According to r2SCAN, Ba3 Mg1 O9 Pt2 (P-3m1, trigonal) has a magnetization M of 0.1 μB/atom.